| compound | space group | method | result |
|---|---|---|---|
| SnNi12Ti3 | P4/mmm | r²SCAN | heat of formation -0.38 eV atom⁻¹ |
| Al3FeLa3Si2 | P-62m | r²SCAN | net spin moment 0.00 μB per atom |
| Ag2SiTe3 | Cc | r2SCAN and r2SCAN+rVV10 | ε(0) 12.8 |
| Sn3NiY3 | C2/m | r²SCAN | calculated E_gap 0.00 eV |